Calculated properties

Compound	Symmetry	observed	Theory	Result
Li2ZrF6	P-31m	-	DFT-r2SCAN	strongest infrared line 320 cm-1; strongest infrared line's intensity 1093 km/mol; total infrared intensity 3381 km/mol; highest polar longitudinal frequency 634 cm-1
triclinic Al3CuSe5	P1	-	DFT-r2SCAN	strongest infrared line 340 cm-1; strongest infrared line's intensity 465 km/mol; total infrared intensity 2744 km/mol; highest polar longitudinal frequency 424 cm-1
hexagonal Al3Sc3C2O5	P6_3/mmc	-	DFT-r2SCAN	strongest infrared line 618 cm-1; strongest infrared line's intensity 6221 km/mol; total infrared intensity 17688 km/mol; highest polar longitudinal frequency 813 cm-1
tetragonal vanadium antimonate	I4_1md	-	r2SCAN+U and HSE06	strongest infrared line 620 cm-1; strongest infrared line's intensity 1662 km/mol; total infrared intensity 5314 km/mol; highest polar longitudinal frequency 789 cm-1
rhombohedral Cr3AlZn2S8	R-3m	-	r2SCAN and HSE06	strongest infrared line 327 cm-1; strongest infrared line's intensity 1826 km/mol; total infrared intensity 4736 km/mol; highest polar longitudinal frequency 420 cm-1
BaAu2F8	I-4	-	DFT-r2SCAN	strongest infrared line 576 cm-1; strongest infrared line's intensity 483 km/mol; total infrared intensity 1776 km/mol; highest polar longitudinal frequency 640 cm-1
K2PtCl4	P4/mmm	-	r2SCAN+rVV10 and r2SCAN	strongest infrared line 315 cm-1; strongest infrared line's intensity 140 km/mol; total infrared intensity 441 km/mol; highest polar longitudinal frequency 326 cm-1
rhombohedral SrBaTeSe	R3m	-	r2SCAN+rVV10 and r2SCAN	strongest infrared line 119 cm-1; strongest infrared line's intensity 437 km/mol; total infrared intensity 694 km/mol; highest polar longitudinal frequency 175 cm-1
trigonal MnCa2O3	P-3m1	-	r2SCAN+U and HSE06	strongest infrared line 276 cm-1; strongest infrared line's intensity 1957 km/mol; total infrared intensity 4159 km/mol; highest polar longitudinal frequency 583 cm-1
γ-CuBr	F-43m	zone-centre LO phonon 170 cm⁻¹ (zincblende, 40 K)	DFT-r2SCAN	strongest infrared line 132 cm-1; strongest infrared line's intensity 103 km/mol; total infrared intensity 103 km/mol; highest polar longitudinal frequency 158 cm-1
CaY2Te4	P2/m	-	r2SCAN+rVV10 and r2SCAN	strongest infrared line 172 cm-1; strongest infrared line's intensity 434 km/mol; total infrared intensity 2062 km/mol; highest polar longitudinal frequency 220 cm-1
hexagonal Ga9Tl3O2S13	P-6	-	DFT-r2SCAN	strongest infrared line 611 cm-1; strongest infrared line's intensity 2625 km/mol; total infrared intensity 10150 km/mol; highest polar longitudinal frequency 630 cm-1
hexagonal InYSeS	P-6m2	-	r2SCAN+rVV10 and r2SCAN	strongest infrared line 199 cm-1; strongest infrared line's intensity 864 km/mol; total infrared intensity 1917 km/mol; highest polar longitudinal frequency 289 cm-1
monoclinic FeLiGe2O6	C2/c	-	r2SCAN+U and HSE06	strongest infrared line 689 cm-1; strongest infrared line's intensity 1280 km/mol; total infrared intensity 7153 km/mol; highest polar longitudinal frequency 909 cm-1
rhombohedral Bi3YO6	R-3	-	DFT-r2SCAN	strongest infrared line 270 cm-1; strongest infrared line's intensity 2613 km/mol; total infrared intensity 9888 km/mol; highest polar longitudinal frequency 630 cm-1
triclinic Ag2CaF6	P-1	-	r2SCAN+rVV10 and HSE06	strongest infrared line 297 cm-1; strongest infrared line's intensity 510 km/mol; total infrared intensity 2194 km/mol